First-principles data

Task: estimate the DFT-r2SCAN result for the LaTe–GaN(000-1) interface.
Answer: interfacial energy per unit area (γ_int) 1.20 J/m^2

Task: estimate the DFT-r2SCAN result for Lu2CaO4 (Fd-3m).
Answer: EFG asymmetry (O) 0.00, size of the O NMR quadrupolar coupling CQ 0.625 MHz and highest ν_NQR(O) 0.188 MHz

Q: What does DFT-HSE06 give for RbAlO2 (rubidium aluminate) (Pbca)?
A: The calculated minimum direct band gap is 5.73 eV.

Task: estimate the DFT-r2SCAN result for Cu5Sc4Ca (P4/mmm).
Answer: spectral position of the reflectivity minimum 480 nm and dip reflectance 29 %